First-principles data

Formula  Space group  Functional  Unit-cell volume [Å³]  Number of formula units Z
Zn₂HgCd₃Se₆  Cm  r²SCAN+SOC  640.3  2